Simulation summary

When a self-trapped electron in AgBiP2S6 (space group P-1) is calculated with r²SCAN+rVV10 (remark: no self-trapped carrier was found), the self-trapping energy EST is 0.00 eV.

When a small electron polaron in Tb3ONSe2 (space group No. 12) is calculated with r2SCAN (remark: no self-trapped carrier was found), the self-trapping energy EST is 0.00 eV.

When a small electron polaron in BiSb7Te12 (space group No. 12) is calculated with r²SCAN+rVV10 (remark: no self-trapped carrier was found), the self-trapping energy EST is 0.00 eV.

When a hole trapped by its own lattice distortion in CaP2O6 (space group No. 9) is calculated with r2SCAN, the self-trapping energy EST is 1.01 eV, the trap level above the valence band edge is 2.70 eV, the structural distortion energy ΔE_dist is 1.69 eV and the hopping energy barrier E_hop is 0.51 eV.

We ran r²SCAN+rVV10 on a hole trapped by its own lattice distortion in MgCdTeSe (space group No. 160) (remark: no self-trapped carrier was found) and found that its self-trapping energy EST is 0.00 eV.

When a small electron polaron in Ba2Sc2(B2O5)(BO3)2 (space group No. 15) is calculated with r2SCAN, the self-trapping energy EST is 0.63 eV, the trap level below the conduction band edge is 1.62 eV, the structural distortion energy ΔE_dist is 0.99 eV and the hopping energy barrier E_hop is 0.04 eV.

We ran r2SCAN on a self-trapped electron in CuAl3As2Se2 (space group P-4m2) (remark: no self-trapped carrier was found) and found that its self-trapping energy EST is 0.00 eV.

We ran r2SCAN on a hole trapped by its own lattice distortion in zinc-blende BP (remark: no self-trapped carrier was found) and found that its self-trapping energy EST is 0.00 eV.